With r²SCAN, we obtain for ZrTi₂O (Cc) a unit-cell volume (16 atoms) of 241.3 Å³ and a volume per atom of 15.08 Å³.

Calculations on Cd₂GaTaN₄ (I4̄) with r²SCAN yield a unit-cell volume (Z = 2) of 226.4 Å³.

With PET-OMat-S (machine-learned potential), we obtain for SrCaMg₃Ga (R3m) a unit-cell volume (hexagonal axes, 18 atoms) of 496.0 Å³ and a volume per atom of 27.56 Å³.

With Stillinger-Weber (force field), we obtain for Zn₂CdHg₂Se₂Te₃ (Cm) a unit-cell volume of 584.4 Å³ and a number of formula units Z of 2.

With PBEsol, we obtain for NiNb (Pm3̄m) a unit-cell volume (2 atoms) of 28.19 Å³.

Calculations on Pb₂SnHf₃O₉ (P4/mmm) with r²SCAN yield a unit-cell volume (15 atoms) of 209.0 Å³ and a volume per atom of 13.93 Å³.

With r²SCAN, we obtain for Sc₄NiRu₂Zn (R3̄m) a unit-cell volume (hexagonal axes) of 397.0 Å³ and a number of atoms in the cell of 24.

Calculations on MgHg3Te4 (P-43m) with r²SCAN yield a unit-cell volume of 280.7 Å³, a number of atoms in the cell of 8 and a volume per atom of 35.08 Å³.